Calculated properties

With r2SCAN+rVV10, we obtain for the BaPd(010)/BiGaO3(100) interface a shortest interatomic distance across the interface of 2.49 angstrom and an interfacial dipole of -1.57 eV.

With r2SCAN+rVV10, we obtain for the AuSn(10-11)/CuScS2(11-20) interface a shortest interatomic distance across the interface of 2.53 angstrom.

Calculations on the SiO2(101) (I-42d)/ZrSiO4(110) interface with r2SCAN+rVV10 yield a shortest interatomic distance across the interface of 1.66 angstrom.

Calculations on the YH2(110)/SrTiO3(100) interface with r2SCAN+rVV10 yield a shortest interatomic distance across the interface of 2.08 angstrom and an interfacial dipole of -2.25 eV.